First-principles data

crystal & space group & method & plasma energy ħω_p [eV] & rms band velocity at the Fermi level [×10⁵ m/s] & ρ0 × λ [×10⁻¹⁶ Ω m²] & smallest principal plasma frequency [eV] & ωp,max [eV] & electrical resistivity times electron mean free path (ρ·λ) for transport along the best axis [×10⁻¹⁶ Ω m²] \\
\hline
Sc4Bi3Te & #65 & r2SCAN+rVV10 & 3.34 & 5.96 & 26.5 & 3.31 & 3.37 & 26.1 \\
Mo4Cr5 & #139 & r²SCAN & 3.82 & 5.37 & 18.8 & 3.55 & 4.30 & 15.4 \\